First-principles data

Q: What does r²SCAN give for orthorhombic indium orthovanadate?
A: The Fröhlich polaron binding energy Ep (hole) is 173 meV and the binding energy Eb of the Frohlich electron polaron is 268 meV.

Task: estimate the r²SCAN result for 1T-HfSe2 (P-3m1).
Answer: Fröhlich polaron binding energy Ep (hole) 30 meV and binding energy Eb of the Frohlich electron polaron 31 meV